DFT results

crystal; functional; work per unit area to separate the interface into two free surfaces [J m⁻²]; shortest interfacial contact distance [Å]; interface dipole potential [eV]
I-42m Cu2HgGeS4(110) on R-3m RbHoS2(10-11); r2SCAN+rVV10; 0.626; 2.16; 2.05
MoO₃(100) on a cubic ZrO₂(110) substrate; r2SCAN+rVV10; 0.704; 2.25; 1.12